DFT results

Formula; Symmetry; Functional; Electronic heat capacity coefficient γel [mJ/(mol K²)]
Lu2NS; P63/mmc; PBEsol with the coupling to phonons; 4.21
Rb3Po4O12; Im-3m; PBEsol with the coupling to phonons; 9.41
Ti2CN; R-3m; PBEsol with the coupling to phonons; 4.43
Pt7Sb; Fm-3m; PBEsol with the coupling to phonons; 38.64
Zr4Pd5Sb5; I-4; PBEsol with the coupling to phonons; 13.74